Calculated properties

1. Ga3Al2P3Sb2 in R3m: PET-OMat-S (machine-learned potential) volume of the unit cell (hexagonal axes) 731.4 Å³, number of formula units Z 3
2. Cs2NaAuCl6 in I4/mmm: PBE+D3(BJ) volume of the unit cell (20 atoms) 614.5 Å³